Calculated properties

## monoclinic C14H18O3 (space group P21)
r2SCAN+rVV10 results
electron effective mass along b: 5.1 mₑ
effective mass of electrons at an angle of 6° to the normal of the (100) plane: 14 mₑ
me* at 6° from c: 39 mₑ